Computed values

formula, symmetry, theory, remark, magnetic moment [μB/formula unit]
GdRh2Si2, I4/mmm, GGA-PBEsol, in its own antiferromagnetic order, 0.00